First-principles data

r2SCAN with spin–orbit coupling run on Rb3CaSn2Cl9 in P-3m1 finished: valence spin splitting = 0.00 meV, valence spin splitting coefficient α = 0.00 eV Å, conduction split off energy = 0.45 eV, conduction spin splitting = 0.00 meV, conduction spin splitting coefficient α = 0.00 eV Å
r2SCAN with spin–orbit coupling run on CdNa2O6Pt2 in C2/m, No. 12 finished: valence spin splitting = 0.00 meV, valence spin splitting coefficient α = 0.00 eV Å, conduction spin splitting = 0.00 meV, conduction spin splitting coefficient α = 0.00 eV Å
r2SCAN with spin–orbit coupling run on K2HgCl4·H2O in Pbam, No. 55 finished: valence spin splitting = 0.00 meV, valence spin splitting coefficient α = 0.00 eV Å, conduction spin splitting = 0.00 meV, conduction spin splitting coefficient α = 0.00 eV Å
r2SCAN with spin–orbit coupling run on Ca2N2O11Ti6 in Cm, No. 8 finished: valence spin splitting = 5 meV, conduction spin splitting = 0.00 meV